At the RPBE level, hcp Mg shows a unit cell volume (2 atoms) of 47.08 Å³. According to PET-OMAD-S (machine-learned potential), W5Mo (P4/mmm) has a conventional cell volume of 93.85 Å³ and a number of atoms in the cell of 6. According to r2SCAN, LuIrH3 (Cmcm) has a cell volume V of 191.4 Å³, a number of atoms in the cell of 20 and a volume per atom of 9.570 Å³. At the MACE-MPA-0 (machine-learned potential) level, Ba2OsInO6 (Fm-3m) (remark: not the ground state) shows a unit cell volume (Z = 4) of 582.0 Å³ and a volume per atom of 14.55 Å³.